Computed values

## cubic ScTiPd2 (Fm-3m)
r2SCAN results
free-carrier plasma frequency: 3.72 eV
root-mean-square Fermi velocity: 3.17 ×10⁵ m/s
figure of merit ρ0λ: 12.1 ×10⁻¹⁶ Ω m²

## Ti2Ru5GaB2 (P4/mbm)
r2SCAN results
free-carrier plasma frequency: 3.60 eV
root-mean-square Fermi velocity: 3.43 ×10⁵ m/s
figure of merit ρ0λ: 14.8 ×10⁻¹⁶ Ω m²
lowest free-carrier plasma energy: 2.57 eV
largest principal value of ωp: 5.06 eV
ρλ product along the best axis: 8.69 ×10⁻¹⁶ Ω m²